DFT results

According to r²SCAN+rVV10, the Ag interstitial (Ag_i) in orthorhombic CdZn4Te4Se [Imm2] has a volume that one added Ag atom takes up of 21.2 Å³ and a change of the cell's net moment with one Ag atom added of 0.00 μB.

At the r²SCAN level, the (112) tetragonal tricopper silicide surface [I4/mmm] (terminated by Cu3Si over Cu3Si) shows a tensile surface stress averaged over directions of 3.7 N/m.

At the r²SCAN+U level, tetragonal Sr2CrOsO6 [P4/mcc] shows a volume of 11.9 Å³ per atom.

According to r²SCAN, monoclinic Cu2InAlSe2S2 [C2] has a vibrational free energy (50 K) of 34 meV/atom, a vibrational free energy (100 K) of 30 meV/atom, a vibrational free energy (200 K) of 11 meV/atom, a vibrational free energy (298 K) of -19 meV/atom, a vibrational free energy (600 K) of -152 meV/atom and a vibrational free energy (1000 K) of -387 meV/atom.